compound  space group  theory  hole Fröhlich polaron binding energy [meV]  large-polaron binding energy for electrons [meV]
ordered W0.75Mo0.25Se2  No. 187  r2SCAN  1  1
SrSi6N8  No. 44  r2SCAN  200  201